First-principles data

Compound, Symmetry, Functional, Remark, Total spin moment per formula unit [μB]
cubic CrFe₃Te₄ (chromium iron telluride), No. 215, r2SCAN, another spin order may be lower, 11.98
orthorhombic Be₂GeSiN₄, No. 31, r2SCAN, -, 0.00
trigonal Tl₂CaS₂ (thallium calcium sulfide), No. 164, r2SCAN, -, 0.00
monoclinic CsTlOsCl₆ (cesium thallium osmium chloride), No. 5, r²SCAN+rVV10, -, 0.00
cubic nickel orthosilicate (Ni₂SiO₄), No. 227, r²SCAN+U, in its own antiferromagnetic order, 0.00
rhombohedral MnSnF₆ (manganese tin fluoride), No. 148, r2SCAN, -, 0.00
Th3C2As, Fddd, r2SCAN, -, 0.00
hexagonal Ni₆Ge₂B, No. 189, r2SCAN, -, 0.00
monoclinic CrP₄O₁₁, No. 14, r²SCAN+U, -, 0.00
tetragonal Zr-Fe-Rh compound Zr₃FeRh₂, No. 123, LDA, -, 0.73
rhombohedral Mg₅SiSb₂, No. 166, r²SCAN+rVV10, -, 0.00
orthorhombic ZrFeSi (zirconium iron silicide), No. 62, r2SCAN, -, 2.02